First-principles data

Mg4CdZnAs4 in Pm
functional: MACE-MPA-0 (machine-learned potential)
unit cell volume: 218.2 Å³
number of formula units Z: 1
volume per atom: 21.82 Å³

BiInBa2O in P2_1/m, No. 11
functional: r2SCAN+rVV10
unit cell volume (10 atoms): 328.3 Å³

GaNi7 in Fm-3m, No. 225
functional: r2SCAN meta-GGA
unit cell volume: 345.9 Å³
number of formula units Z: 4

InAl in Pmma, No. 51
functional: GAM
unit cell volume (4 atoms): 81.67 Å³

Rh3SmB2 in P6/mmm, No. 191
functional: r2SCAN meta-GGA
unit cell volume: 79.74 Å³
number of formula units Z: 1
volume per atom: 13.29 Å³

Sn2Os5Si in I4/mmm, No. 139
functional: DFT (PBEsol)
unit cell volume: 244.9 Å³
number of formula units Z: 2

YScInN3 in C2/m
functional: r2SCAN meta-GGA
unit cell volume (Z = 4): 311.4 Å³

CuPt5W4 in P4/mmm, No. 123
functional: MACE-MPA-0 (machine-learned potential)
unit cell volume (10 atoms): 152.6 Å³

YZr2 in P6/mmm
functional: DFT (PBEsol)
unit cell volume: 73.62 Å³
number of atoms in the cell: 3

Zn2NF in I4_1/amd, No. 141
functional: r2SCAN meta-GGA
remark: doubtful
unit cell volume: 177.0 Å³
number of formula units Z: 4
volume per atom: 11.06 Å³

Ta2P3 in Pnma, No. 62
functional: PET-OMAD-S (machine-learned potential)
unit cell volume (20 atoms): 310.6 Å³

CuNiSb2 in P-3m1, No. 164
functional: DFT (PBE)
unit cell volume: 75.20 Å³
number of atoms in the cell: 4